DFT results

## C12H10Cl2N2Zn (P-1, no. 2)
r²SCAN+rVV10 results
DOS effective mass md* of the conduction band: 5.4 m0
NC (300 K): 3.2e+20 per cm³
splitting between the lowest and second-lowest conduction bands: 0.09 eV
hole effective mass: 3.2 m0
mh* (DOS): 4.6 m0
valence-band effective DOS at 300 K: 2.5e+20 per cm³

## MgCd(NO2)4·2H2O (C2/c)
r2SCAN results
NN H–O separation: 0.97 Å
NN N–O separation: 1.24 Å
NN Mg–O separation: 2.01 Å
NN Cd–O separation: 2.38 Å

## Th2CN (R-3m)
PBEsol with the coupling to phonons results
Sommerfeld coefficient: 4.73 mJ/(mol K²)

## CaScF5 (Immm)
r2SCAN results
splitting of the top two valence bands: 0.08 eV